Al2Sc2Y [P4/mbm] | DFT-r2SCAN | energy above hull: 69 meV/atom | cohesive energy: 4.22 eV/atom | states at Fermi level: 0.96 per eV per atom | unenhanced Sommerfeld coefficient: 11.30 mJ/(mol K²) | density: 3.40 g/cm³
Fe6NbP4 [P-6m2] | DFT-r2SCAN | energy above hull: 71 meV/atom | cohesive energy: 4.76 eV/atom | states at Fermi level: 0.25 per eV per atom | unenhanced Sommerfeld coefficient: 6.6 mJ/(mol K²) | density: 7.10 g/cm³
Pd2SbSc [Fm-3m] | DFT-r2SCAN | energy above hull: 105 meV/atom | cohesive energy: 4.54 eV/atom | states at Fermi level: 0.32 per eV per atom | unenhanced Sommerfeld coefficient: 3.04 mJ/(mol K²) | density: 8.90 g/cm³ | formation energy with spin-orbit coupling: -0.841 eV/atom
NbCo6Ti5 [Cmmm] | PBEsol+DMFT | electronic heat capacity coefficient γ: 68.81 mJ/(mol K²)
Zr4NiC3 [P63/mmc] | DFT-r2SCAN | energy above hull: 94 meV/atom | cohesive energy: 7.07 eV/atom | states at Fermi level: 0.22 per eV per atom | unenhanced Sommerfeld coefficient: 4.16 mJ/(mol K²) | density: 6.72 g/cm³
amorphous Si0.77B0.23O0.75N0.75 | r2SCAN+rVV10 (remark: a learned potential made the glass) | vibrational entropy at 300 K: 1.36 k_B per atom | zero-point energy: 114 meV/atom
Ga2RhZr2 [P4/mbm] | DFT-r2SCAN | energy above hull: 39 meV/atom | cohesive energy: 5.29 eV/atom | states at Fermi level: 0.51 per eV per atom | unenhanced Sommerfeld coefficient: 5.95 mJ/(mol K²) | density: 8.01 g/cm³
CsSb2S4 [P-1] | a learned potential, harmonic, on a structure that the potential relaxed and DFT didn't | ratio of the lowest phonon gap's upper edge to its lower (1 if there is no gap) by a learned potential: 1.03 | zero-point energy by a learned potential: 31.1 meV per atom | vibrational entropy at 298 K by a learned potential: 261.8 J/(mol K)
FeMoTi2 [Pmma] | DFT-r2SCAN | energy above hull: 86 meV/atom | cohesive energy: 5.00 eV/atom | states at Fermi level: 0.99 per eV per atom | unenhanced Sommerfeld coefficient: 9.28 mJ/(mol K²) | density: 7.02 g/cm³
RuSi2 [Cmce] | r2SCAN, quasi-harmonic to first order, at constant pressure, with the electrons' part, if any | heat capacity at constant pressure at 300 K by r2SCAN: 63.0 J/(mol K)
Al2Mg3PtY3 [P-62m] | DFT-r2SCAN | energy above hull: 10 meV/atom | cohesive energy: 3.94 eV/atom | states at Fermi level: 0.62 per eV per atom | unenhanced Sommerfeld coefficient: 13.23 mJ/(mol K²) | density: 4.74 g/cm³ | formation energy with spin-orbit coupling: -0.566 eV/atom
Pd9TiZn2 [P4/mmm] | DFT-r2SCAN | energy above hull: 38 meV/atom | cohesive energy: 4.16 eV/atom | states at Fermi level: 0.84 per eV per atom | unenhanced Sommerfeld coefficient: 23.8 mJ/(mol K²) | density: 10.76 g/cm³